Task: estimate the rev-vdW-DF2 result for CsErZnTe3 (#63).
Answer: cell volume V 841.9 Å³ and number of atoms in the cell 24